{"compound": "MgGaSiN3", "space_group": "P21", "method": "DFT-r2SCAN", "stabilisation energy of the self-trapped hole relative to the delocalised hole [eV]": 0.34, "single-particle level of the hole polaron measured from the VBM [eV]": 1.00}